Simulation summary

ZnGa2S4 in P-42m, Ga vacancy
functional: r2SCAN with HSE06 band edges
remark: further charges may be stable
ZPL (e⁻ capture at q = +1): 1.74 eV
reorganization energy for electron capture by the q = +1 defect: 1.59 eV
mean phonon energy of the q → q − 1 electron-capture transition with q = +1: 24 meV
lower limit of the Huang-Rhys parameter for electron capture at q = +1: 66.8
classical electron capture barrier for charge state +1: 0.00 eV

tetragonal dibarium magnesium disilicate (Ba2MgSi2O7) in P-421m, Mg-on-Ba antisite defect
functional: r2SCAN with HSE06 band edges
ZPL (e⁻ capture at q = +1): 4.97 eV
reorganization energy for electron capture by the q = +1 defect: 1.25 eV
mean phonon energy of the q → q − 1 electron-capture transition with q = +1: 69 meV
lower limit of the Huang-Rhys parameter for electron capture at q = +1: 18.2
classical electron capture barrier for charge state +1: 2.78 eV
photoluminescence peak energy for radiative recombination of a conduction-band electron with the defect in charge state +1: 3.72 eV

beta-lutetium disilicate, As at the Si position
functional: r2SCAN with HSE06 band edges
zero-phonon energy for hole capture at a centre of charge -1: 3.45 eV
relaxation energy E_rel (hole capture, initial charge -1): 1.45 eV
average phonon energy for hole capture in charge state -1: 58 meV
HR factor S, lower limit (h⁺ capture, charge state -1): 25.1
classical hole capture barrier (q = -1): 0.69 eV
free-to-bound emission peak (radiative hole capture, initial q = -1): 2.00 eV

Bi4V2O11 in P-1, V vacancy
functional: r2SCAN with HSE06 band edges
ZPL (e⁻ capture at q = -1): 1.91 eV
reorganization energy for electron capture by the q = -1 defect: 1.57 eV

perovskite calcium metastannate, Ca-on-Sn antisite defect
functional: r2SCAN with HSE06 band edges
remark: further charges may be stable
ZPL (e⁻ capture at q = -1): 2.46 eV
reorganization energy for electron capture by the q = -1 defect: 1.18 eV
mean phonon energy of the q → q − 1 electron-capture transition with q = -1: 54 meV
lower limit of the Huang-Rhys parameter for electron capture at q = -1: 21.8
classical electron capture barrier for charge state -1: 0.35 eV
photoluminescence peak energy for radiative recombination of a conduction-band electron with the defect in charge state -1: 1.28 eV

triclinic AlGa7O12 in P-1, N at the O position, Wyckoff position 2i (0.29, 0.06, 0.28)
functional: r2SCAN with HSE06 band edges
ZPL (e⁻ capture at q = 0): 2.52 eV
reorganization energy for electron capture by the q = 0 defect: 1.23 eV
mean phonon energy of the q → q − 1 electron-capture transition with q = 0: 62 meV
lower limit of the Huang-Rhys parameter for electron capture at q = 0: 19.8
classical electron capture barrier for charge state 0: 0.34 eV
photoluminescence peak energy for radiative recombination of a conduction-band electron with the defect in charge state 0: 1.29 eV

monoclinic V2Te2O9 in P21/c, Mo at the vanadium position, at (-0.0, 0.25, 0.04) on a 4e lattice site
functional: r2SCAN with HSE06 band edges
remark: further charges may be stable
zero-phonon energy for hole capture at a centre of charge 0: 2.38 eV
relaxation energy E_rel (hole capture, initial charge 0): 0.74 eV
average phonon energy for hole capture in charge state 0: 74 meV
HR factor S, lower limit (h⁺ capture, charge state 0): 10.0
classical hole capture barrier (q = 0): 0.91 eV
free-to-bound emission peak (radiative hole capture, initial q = 0): 1.64 eV

monoclinic ZnY2O4 in C2/m, native Zn interstitial
functional: r2SCAN with HSE06 band edges
remark: further charges may be stable
zero-phonon energy for hole capture at a centre of charge 0: 2.41 eV
relaxation energy E_rel (hole capture, initial charge 0): 1.39 eV
average phonon energy for hole capture in charge state 0: 28 meV
HR factor S, lower limit (h⁺ capture, charge state 0): 49.9
classical hole capture barrier (q = 0): 0.19 eV
free-to-bound emission peak (radiative hole capture, initial q = 0): 1.02 eV

orthorhombic SrBa2As4 in Fdd2, Si at the As position, 16b (0.08, 0, 0.01)
functional: r2SCAN+rVV10 with HSE06 band edges
zero-phonon energy for hole capture at a centre of charge -1: 0.75 eV
relaxation energy E_rel (hole capture, initial charge -1): 0.21 eV
average phonon energy for hole capture in charge state -1: 22 meV
HR factor S, lower limit (h⁺ capture, charge state -1): 9.5
classical hole capture barrier (q = -1): 0.35 eV
free-to-bound emission peak (radiative hole capture, initial q = -1): 0.54 eV

rhombohedral DyNaSe2 in R-3m, missing Se atom
functional: r2SCAN+rVV10 with HSE06 band edges
remark: further charges may be stable
zero-phonon energy for hole capture at a centre of charge +1: 1.47 eV
relaxation energy E_rel (hole capture, initial charge +1): 0.57 eV
average phonon energy for hole capture in charge state +1: 17 meV
HR factor S, lower limit (h⁺ capture, charge state +1): 33.2
classical hole capture barrier (q = +1): 0.36 eV
free-to-bound emission peak (radiative hole capture, initial q = +1): 0.90 eV

triclinic Hf3Lu4O12 in P-1, Zr at the Lu position, Wyckoff position 2i (0.39, 0.7, 0.87)
functional: r2SCAN with HSE06 band edges
remark: further charges may be stable
zero-phonon energy for hole capture at a centre of charge -1: 5.19 eV
relaxation energy E_rel (hole capture, initial charge -1): 1.63 eV
average phonon energy for hole capture in charge state -1: 42 meV
classical hole capture barrier (q = -1): 1.94 eV
free-to-bound emission peak (radiative hole capture, initial q = -1): 3.56 eV
PL FWHM (300 K, hole capture, initial charge -1): 0.75 eV

rhombohedral lead zirconate titanate 50/50 (Pb2ZrTiO6) in R3m, N at the O position, 9b (0.18, 0.82, 0.8)
functional: r2SCAN with HSE06 band edges
ZPL (e⁻ capture at q = 0): 2.84 eV
reorganization energy for electron capture by the q = 0 defect: 1.00 eV
mean phonon energy of the q → q − 1 electron-capture transition with q = 0: 47 meV
classical electron capture barrier for charge state 0: 0.85 eV
photoluminescence peak energy for radiative recombination of a conduction-band electron with the defect in charge state 0: 1.84 eV
FWHM at 300 K of the luminescence from electron capture by a centre of charge 0: 0.60 eV

Cd5TeS4 in I-4m2, Eu on Cd's site, site 2a at 0 0 0
functional: r2SCAN+rVV10 with HSE06 band edges
ZPL (e⁻ capture at q = +1): 0.92 eV
reorganization energy for electron capture by the q = +1 defect: 0.09 eV
photoluminescence peak energy for radiative recombination of a conduction-band electron with the defect in charge state +1: 0.83 eV
FWHM at 300 K of the luminescence from electron capture by a centre of charge +1: 0.16 eV

Cs3LiTi7O16 in P1, V on Li's site
functional: r2SCAN with HSE06 band edges
remark: further charges may be stable
ZPL (e⁻ capture at q = +4): 2.44 eV
reorganization energy for electron capture by the q = +4 defect: 0.93 eV
mean phonon energy of the q → q − 1 electron-capture transition with q = +4: 73 meV
lower limit of the Huang-Rhys parameter for electron capture at q = +4: 12.7
photoluminescence peak energy for radiative recombination of a conduction-band electron with the defect in charge state +4: 1.51 eV

zinc-blende gallium monoarsenide in F-43m, Mo at the Ga position
functional: r2SCAN with HSE06 band edges
zero-phonon energy for hole capture at a centre of charge 0: 0.86 eV
relaxation energy E_rel (hole capture, initial charge 0): 0.21 eV
average phonon energy for hole capture in charge state 0: 21 meV
HR factor S, lower limit (h⁺ capture, charge state 0): 10.1
classical hole capture barrier (q = 0): 0.49 eV
free-to-bound emission peak (radiative hole capture, initial q = 0): 0.65 eV

orthorhombic WLu2O6 in P212121, H at an interstitial site
functional: r2SCAN with HSE06 band edges
zero-phonon energy for hole capture at a centre of charge 0: 4.02 eV
relaxation energy E_rel (hole capture, initial charge 0): 0.90 eV
average phonon energy for hole capture in charge state 0: 78 meV
HR factor S, lower limit (h⁺ capture, charge state 0): 11.5
classical hole capture barrier (q = 0): 2.69 eV
free-to-bound emission peak (radiative hole capture, initial q = 0): 3.12 eV

cubic Be3ZnSe4 in P-43m, Fe at the Zn position
functional: r2SCAN with HSE06 band edges
remark: further charges may be stable
zero-phonon energy for hole capture at a centre of charge -1: 2.59 eV
relaxation energy E_rel (hole capture, initial charge -1): 0.15 eV
free-to-bound emission peak (radiative hole capture, initial q = -1): 2.44 eV
PL FWHM (300 K, hole capture, initial charge -1): 0.21 eV

La2MgPtO6 in P21/c, Mg vacancy
functional: r2SCAN with HSE06 band edges
remark: further charges may be stable
ZPL (e⁻ capture at q = -1): 3.20 eV
reorganization energy for electron capture by the q = -1 defect: 0.67 eV
mean phonon energy of the q → q − 1 electron-capture transition with q = -1: 65 meV
lower limit of the Huang-Rhys parameter for electron capture at q = -1: 10.4
classical electron capture barrier for charge state -1: 2.38 eV
photoluminescence peak energy for radiative recombination of a conduction-band electron with the defect in charge state -1: 2.53 eV

rhombohedral SmNa3Br6 in R-3, H at an interstitial site
functional: r2SCAN+rVV10 with HSE06 band edges
zero-phonon energy for hole capture at a centre of charge -1: 2.90 eV
relaxation energy E_rel (hole capture, initial charge -1): 1.38 eV
average phonon energy for hole capture in charge state -1: 45 meV
classical hole capture barrier (q = -1): 0.42 eV
free-to-bound emission peak (radiative hole capture, initial q = -1): 1.52 eV
PL FWHM (300 K, hole capture, initial charge -1): 0.70 eV

gittinsite (ZrCaSi2O7), Zr-on-Si antisite defect
functional: r2SCAN with HSE06 band edges
ZPL (e⁻ capture at q = +1): 5.45 eV
reorganization energy for electron capture by the q = +1 defect: 1.58 eV
mean phonon energy of the q → q − 1 electron-capture transition with q = +1: 66 meV
lower limit of the Huang-Rhys parameter for electron capture at q = +1: 23.8
classical electron capture barrier for charge state +1: 2.38 eV
photoluminescence peak energy for radiative recombination of a conduction-band electron with the defect in charge state +1: 3.88 eV

orthorhombic zirconium(IV) oxide (ZrO2) in Pca21, Pt at the Zr position
functional: DD-RSH-CAM
zero-phonon energy for hole capture at a centre of charge -1: 3.31 eV
relaxation energy E_rel (hole capture, initial charge -1): 1.71 eV
average phonon energy for hole capture in charge state -1: 49 meV
HR factor S, lower limit (h⁺ capture, charge state -1): 34.8
classical hole capture barrier (q = -1): 0.37 eV
free-to-bound emission peak (radiative hole capture, initial q = -1): 1.60 eV

α-aluminum orthoarsenate, native O interstitial
functional: r2SCAN with HSE06 band edges
zero-phonon energy for hole capture at a centre of charge -1: 3.50 eV
relaxation energy E_rel (hole capture, initial charge -1): 2.30 eV
free-to-bound emission peak (radiative hole capture, initial q = -1): 1.20 eV
PL FWHM (300 K, hole capture, initial charge -1): 0.86 eV

cubic Mg2Li2P3O9N in P213, missing O atom, 12b (0.01, 0.89, 0.21)
functional: r2SCAN with HSE06 band edges
remark: further charges may be stable
ZPL (e⁻ capture at q = +2): 4.79 eV
reorganization energy for electron capture by the q = +2 defect: 3.59 eV
mean phonon energy of the q → q − 1 electron-capture transition with q = +2: 29 meV
lower limit of the Huang-Rhys parameter for electron capture at q = +2: 123.4
classical electron capture barrier for charge state +2: 0.10 eV
photoluminescence peak energy for radiative recombination of a conduction-band electron with the defect in charge state +2: 1.20 eV

monoclinic Sr5Ge2N6 in C2/c, native Ge interstitial
functional: r2SCAN with HSE06 band edges
remark: further charges may be stable
ZPL (e⁻ capture at q = +4): 1.64 eV
reorganization energy for electron capture by the q = +4 defect: 1.51 eV